DFT results

When trigonal Zn5MgS2Te4 (P3m1) is calculated with r2SCANh, the computed smallest direct gap is 1.514 eV.

When conduction-band electrons in monoclinic Y4N2Se2S (C2/m) is calculated with r2SCAN + spin-orbit coupling, the peak thermoelectric power factor per relaxation time at 300 K is 11 ×10¹⁰ W/(m K² s), the peak thermoelectric power factor per relaxation time at 600 K is 20 ×10¹⁰ W/(m K² s) and the peak thermoelectric power factor per relaxation time at 900 K is 28 ×10¹⁰ W/(m K² s).

We ran DFT-r2SCAN on tetragonal Bi4TlF13 (I-4) and found that its computed band gap Eg is 4.90 eV.

When sodium at the lithium position (Na_{Li}) in β-lithium phosphate (Wyckoff site 2a, (x, y, z) = (0, 0.16, 0), atomic chemical potentials minimizing the defect formation energy) is calculated with r2SCAN with HSE06 band edges, the defect formation energy with EF halfway between the VBM and CBM is 0.27 eV.

When tetragonal Bi2Eu2KRb (P4mm) is calculated with r2SCAN+rVV10, the ⟨V_Bader⟩(Rb) is 35.3 Å3, the ⟨V_Bader⟩(K) is 28.6 Å3, the ⟨V_Bader⟩(Eu) is 26.9 Å3 and the ⟨V_Bader⟩(Bi) is 71.9 Å3.

When monoclinic Li2RbTlTeSe (Pm) (-1.5% (001) biaxial strain) is calculated with DFT-r2SCAN, the hole effective mass mh* harmonically averaged over directions is 0.597 m0.

When trigonal Al2Ca2Se5 (P-3m1) (temperature: 300 K) is calculated with r2SCAN+rVV10, the median vg (heat carriers, highest-κ direction) is 1.7 km s⁻¹ and the median relaxation time of heat-carrying phonons along the highest-κ direction is 17 ps.

We ran BEEF-vdW on tetragonal AlGaSc2N4 (P4/mmm) (at 3 GPa) and found that its average volume per atom is 10.4 Å^3/atom.